SiC2N4 (space group Pn-3m) was studied in HSE, where its unit cell volume equals 292.1 Å³, its number of atoms in the cell equals 14 and its volume per atom equals 20.87 Å³.
Within HSE, InNbF6 (space group Fm-3m) is found to have a volume of the conventional unit cell (32 atoms) of 836.6 Å³ and a volume per atom of 26.14 Å³.
Ca2OPo (space group P4/nmm) was studied in GAM, where its volume of the conventional unit cell (Z = 2) equals 204.2 Å³ and its volume per atom equals 25.52 Å³.
GaBP2 (space group R3m) was studied in PBEsol+D3(BJ), where its cell volume V (hexagonal axes, 12 atoms) equals 186.6 Å³ and its volume per atom equals 15.55 Å³.
TiMo2S3Se3 (space group Cm) was studied in rVV10, where its cell volume V (18 atoms) equals 362.5 Å³.
Within GGA-PBEsol, RbNaBr2 (space group R-3m) is found to have a cell volume V (hexagonal axes) of 390.8 Å³ and a number of formula units Z of 3.
Within PET-MAD-S 1.6 (machine-learned potential), Na3VS2Se2 (space group Cmm2) is found to have a unit-cell volume of 654.9 Å³, a number of atoms in the cell of 16 and a volume per atom of 40.93 Å³.
CuOBr (space group Pna21) was studied in LDA (remark: doubtful: it relaxed to a cell whose proportions differ from the given one's by over 8%), where its volume of the unit cell (48 atoms) equals 834.1 Å³.
Ag2Cu2O(SeO4) (space group P4/mbm) was studied in r2SCAN+rVV10, where its unit cell volume equals 231.4 Å³ and its number of atoms in the cell equals 20.
Within GGA-PBEsol, SrCr2O5 (space group P21/m) is found to have a unit cell volume of 201.8 Å³, a number of atoms in the cell of 16 and a volume per atom of 12.61 Å³.
Within rVV10, FeNb2S6 (space group Cm) is found to have a unit cell volume of 337.6 Å³ and a number of formula units Z of 2.
Within r²SCAN, inverse perovskite Ti3InN is found to have a volume of the unit cell (5 atoms) of 73.08 Å³.